Computed values

compound; symmetry; functional; result
ZnZrTe2; Amm2; HSE06; calculated band gap with spin-orbit coupling 0.00 eV
Sc6BiAs2P3; C2/m; HSE06; calculated band gap with spin-orbit coupling 0.00 eV
In6Ga5Sn; C2/m; r2SCAN; calculated band gap with spin-orbit coupling 0.00 eV
Zr2Co2Sn; P4/mbm; r2SCAN; calculated band gap with spin-orbit coupling 0.00 eV
La2Au3InAl4; P-4m2; r2SCAN; calculated band gap with spin-orbit coupling 0.00 eV
Mg2AuBi; P4/mmm; HSE06; calculated band gap with spin-orbit coupling 0.00 eV
ordered InSb0.125As0.875; F-43m; HSE06+D3; "calculated band gap with spin-orbit coupling 0.23 eV; density 5.79 g/cm³; energy above competing phases 14 meV/atom"
Hf6SnBi; Pm-3; r2SCAN; calculated band gap with spin-orbit coupling 0.00 eV